First-principles data

LaCoH3 (Cmcm) was studied in DFT-PBEsol, where its magnetic moment per formula unit equals 0.00 μB.
BaFePoO6 (C2) was studied in r²SCAN+U, where its magnetic moment per formula unit equals 4.00 μB.
Within r²SCAN+U, Li2CoFe3O6 (C2) is found to have a magnetic moment per formula unit of 7.00 μB.
Co8Al3C (P422) was studied in DFT-r2SCAN (remark: another spin order may be lower), where its magnetic moment per formula unit equals 11.15 μB.
Na2Hf2Sb2O (I4/mmm) was studied in DFT-r2SCAN, where its magnetic moment per formula unit equals 0.00 μB.
K2NiO2 (I4/mmm) was studied in DFT-r2SCAN (remark: other calculations of this phase find no net moment), where its magnetic moment per formula unit equals 2.0 μB.
Within DFT-r2SCAN, NdZr3Ta2 (Cmcm) (remark: 4f moments left out) is found to have a magnetic moment per formula unit of 0.00 μB.
Cr3Al (Fm-3m) was studied in DFT-HSE06 (remark: doubtful), where its magnetic moment per formula unit equals 3.0 μB.
LiFe(AsO4)(OH) (P-1) was studied in r²SCAN+U+rVV10, where its magnetic moment per formula unit equals 0.00 μB.
HfVS4 (C2/m) was studied in r²SCAN+D3(BJ)+SOC, where its magnetic moment per formula unit equals 1.01 μB.
Within r²SCAN+U, CoInO3 (P63mc) is found to have a magnetic moment per formula unit of 0.00 μB.
Li3CuV2O6 (C2/m) was studied in PBE+U (remark: another spin order may be lower), where its magnetic moment per formula unit equals 2.00 μB.
Ti2Hg2N (P-3m1) was studied in DFT-r2SCAN, where its magnetic moment per formula unit equals 0.00 μB.
Within r²SCAN+rVV10, Sr5Bi2Te2 (R3) is found to have a magnetic moment per formula unit of 0.00 μB.
Within DFT-r2SCAN, U2Co2Al (Immm) is found to have a magnetic moment per formula unit of 0.00 μB.
VNi14Sb (P4/mmm) was studied in DFT-r2SCAN, where its magnetic moment per formula unit equals 5.79 μB.
Within DFT-PBEsol, Sr2LaFeO6 (Fm-3m) (remark: not the ground state) is found to have a magnetic moment per formula unit of 3.0 μB.
LaNiO2 (P4/mmm) was studied in HSEsol (remark: other calculations of this phase find no net moment), where its magnetic moment per formula unit equals 0.96 μB.
Lu(OH)3 (lutetium trihydroxide) (P63) was studied in r²SCAN+rVV10, where its magnetic moment per formula unit equals 0.00 μB.
Within DFT-r2SCAN, CsVF6 (cesium hexafluorovanadate(V)) (R-3) is found to have a magnetic moment per formula unit of 0.00 μB.
B2 titanium nickelide was studied in HSE06+D3, where its magnetic moment per formula unit equals 2.0 μB.
Within rVV10, Heusler Co2FeGa is found to have a magnetic moment per formula unit of 5.01 μB.
Within DFT-r2SCAN, TlGaTe2 (I4/mcm) is found to have a magnetic moment per formula unit of 0.00 μB.
Within r²SCAN+rVV10, AgCd2AlTe4 (I-42m) is found to have a magnetic moment per formula unit of 0.00 μB.